Calculated properties

We ran HSE06 on In2HfF6 [P-3m1] and found that its calculated electronic band gap of a single layer is 4.81 eV.

We ran HSE06 on Sn2CaN2 [R-3m] and found that its calculated electronic band gap of a single layer is 2.49 eV.

When TaRhS4 [Pmn21] is calculated with r²SCAN+rVV10, the calculated electronic band gap of a single layer is 0.67 eV, the calculated minimum direct band gap of the monolayer is 0.68 eV and the calculated single-layer band gap including spin-orbit interaction is 0.68 eV.

When SiAsSe [Pnna] is calculated with HSE06, the calculated electronic band gap of a single layer is 3.00 eV.

We ran HSE06 on ScBiBr6 [C2] and found that its calculated electronic band gap of a single layer is 4.34 eV.

When Au2SeBr3 [P-1] is calculated with HSE06, the calculated electronic band gap of a single layer is 1.05 eV.

We ran HSE06 on Pb2SeBr2 [R-3m] and found that its calculated electronic band gap of a single layer is 2.23 eV.

We ran HSE06 on V3TeCl7 [P3m1] and found that its calculated electronic band gap of a single layer is 2.23 eV.

When AlSiSe3 [P-31m] is calculated with HSE06, the calculated electronic band gap of a single layer is 3.17 eV.